DFT results

zinc-blende MgTe, temperature: 600, carriers: electrons, doping: 19 by AMSET, without screening, in r2SCAN with spin-orbit coupling => electron mobility at 600 K (AMSET) 55 cm²/(V s), thermoelectric power from AMSET for 10¹⁹ electrons/cm³ at 600 K -283 μV K⁻¹, AMSET power factor at 600 K and optimal electron doping 11.2 μW/(cm K²)
Zn2AuInSn2Te8 (P-4), temperature: 600, bands: hse06, carriers: electrons, doping: 19 by AMSET without the carriers' screening of phonons (r2SCAN's bands fitted to HSE06's, with spin-orbit coupling) => electron mobility at 600 K (AMSET) 58 cm²/(V s), AMSET electron mobility along the second-best axis at 600 K 69 cm²/(V s), relative contribution of polar optical phonons to electron scattering in the pure crystal at 600 K 96 %, polar optical phonon scattering rate of electrons in the pure crystal at 600 K 60.9 per ps, AMSET-calculated mobility at 600 K for an electron concentration of 10¹⁹ cm⁻³ 47 cm²/(V s), σ (AMSET, n$_e$ = 10¹⁹ cm⁻³, T = 600 K) 75 S/cm